magnesium niobium vanadium oxide Mg2NbVO6 (space group R3, No. 146) | r2SCAN+U and HSE06 | ε(0): 25.4
yttrium cobalt ruthenium phosphide Y2CoRu3P4 (space group C222, No. 21), biaxially strained by +1% in the (001) plane | GGA-PBEsol | lowest q = 0 optical phonon frequency ν_opt (minus sign if imaginary): 101.3 1/cm
Mg-In-Sn compound Mg2InSn3 (space group Cmmm, No. 65) | r²SCAN | real permittivity ε′ at 633 nm: -30 | ε2 at 633 nm: 21
chromium nickel nitride Cr3Ni2N (space group P4_132, No. 213) | r²SCAN | average volume of chromium atoms by Bader partitioning: 9.8 Å3 | average volume of nickel atoms by Bader partitioning: 13.0 Å3 | average volume of nitrogen atoms by Bader partitioning: 9.1 Å3